| formula | symmetry | case | functional | result |
|---|---|---|---|---|
| NbTaGe | Fmmm | - | r2SCAN | unscreened Drude plasma energy 3.46 eV; minimum Drude plasma frequency over polarization directions 3.03 eV; first (lowest) plasmon energy 20.13 eV; solar absorptance at zero transmittance 44 %; daylight transmittance of a 10 nm film 19 %; width of the photon-energy range with hyperbolic dispersion 0.00 eV |
| NbTaTi(100) surface | I4mm | 4.9 Å film | PBEsol+DMFT | maximum long-time d-shell magnetic moment in the paramagnetic phase 0.204 μB; maximum equal-time d-shell moment 1.807 μB; quasiparticle mass enhancement 1/Z 1.134 |